Simulation summary

[r²SCAN] cubic PtMg3Ba (Pm-3m): μ_0M_s = 0.030 T, DOS spin polarization at EF = 49 %
[r²SCAN] LaAg2Au4 (I4/mmm): density of states at the Fermi energy including spin-orbit interaction = 0.52 per eV per atom
[r²SCAN] hexagonal GaNiMn (P63/mmc): energy of the lowest non-altermagnetic order relative to the lowest altermagnetic order = -77.1 meV per magnetic atom
[r2SCAN+U] CsLiNpBr6 (P-31c): magnitude of the spin contribution to the neptunium magnetic moment in the presence of SOC = 2.84 μB, net spin moment with SOC = 2.88 μB per formula unit
[r2SCAN+U] hexagonal CoRaO3 (P63/mmc): principal EFG component Vzz at the Ra site = 26.1 ×10²¹ V/m², asymmetry parameter η of the Ra EFG tensor = 0.24, principal EFG component Vzz at the Co site = -12.5 ×10²¹ V/m², asymmetry parameter η of the Co EFG tensor = 1, magnitude of CQ(Co) = 127 MHz, highest NQR transition frequency for Co = 24.3 MHz
[r²SCAN] phenakite (Be2SiO4): Fröhlich coupling constant α for electrons = 1.49, electron polaron binding energy Ep = 189 meV, polaronic electron mass = 0.68 m0, Fröhlich coupling constant α for holes = 3.69, stabilisation energy of the hole polaron = 482 meV
[r2SCAN+rVV10] RbSrZnBr5 (C2/c): mean Bader atomic volume of rubidium = 30.2 Å³, mean Bader atomic volume of strontium = 19.6 Å³, mean Bader atomic volume of zinc = 13.9 Å³, mean Bader atomic volume of bromine = 43.9 Å³
[r²SCAN] orthorhombic Ag2BaO3 (Pmmn): D_calc = 6.50 g/cm^3
[r2SCAN+rVV10] tetragonal ScBaGe (P4/nmm): average Ba Bader charge = 0.98 e, average Sc Bader charge = 1.38 e, average Ge Bader charge = -2.36 e
[r2SCAN+rVV10] triclinic C17H15NO4 (P1): ΔE_hull = 306 meV per atom, cohesive energy of the solid = 5.04 eV/atom, D_calc = 1.46 g/cm^3
[HSE] monoclinic Nb4TiHf (C2/m), 2/2 superlattice: calculated Eg = 0.0 eV
[PBEsol+D3(BJ)] tetragonal Mg4K2Cs2SbAs3 (I4mm): volume per atom = 28 A^3/atom